* D023 MgAg3 (I4/mmm): PBEsol conventional cell volume (Z = 4) 271.1 Å³
* rock-salt tin monotelluride: r2SCAN cell volume V 258.8 Å³, number of formula units Z 4
* VO2 (vanadium dioxide) (Fm-3m): r2SCAN volume of the conventional unit cell (Z = 4) 105.0 Å³
* Li2TlBiI4Br2 (P1): PBEsol cell volume V 362.7 Å³, number of atoms in the cell 10
* Ga6AlP3As4 (R3m): PBE+D3 conventional cell volume (hexagonal axes, 42 atoms) 929.9 Å³, volume per atom 22.14 Å³
* La4Ni3PtO10 (P-1): r2SCAN unit cell volume 234.9 Å³, number of formula units Z 1
* breithauptite (nickel antimonide) (P6_3/mmc): PET-MAD-S 1.6 (machine-learned potential) unit cell volume (Z = 2) 68.34 Å³
* CdN4 (C2/m): LDA unit cell volume 105.2 Å³, number of atoms in the cell 10
* TaNbRuCu (P2/m): MACE-MPA-0 (machine-learned potential) unit cell volume (4 atoms) 61.44 Å³
* NaNbN2 (R-3m): HSE06 volume of the unit cell (hexagonal axes) 141.8 Å³, number of formula units Z 3
* Na2TeO4 (disodium tellurate) (I-42m): SCAN+rVV10 conventional cell volume (14 atoms) 252.9 Å³, volume per atom 18.07 Å³
* Mn3NiO (P4/mmm): PBEsol cell volume (5 atoms) 53.61 Å³